MoPt₃Pd₃ in P6₃/m
functional: DFT-r2SCAN
unit-cell volume (Z = 2): 210.6 Å³

Ta₂Ni in Fmmm
functional: DFT-HSE06
unit-cell volume (Z = 4): 184.7 Å³